First-principles data

S4 Sr1 Y2 (space group Pnma) | r2SCAN | dimensionless Fröhlich coupling strength for electrons 1.87 | electron polaron binding energy 68 meV | m*_pol (electron) 0.82 m₀ | hole–LO-phonon Fröhlich coupling α_h 2.51 | hole polaron binding energy 96 meV | averaged LO-phonon energy E_LO 36 meV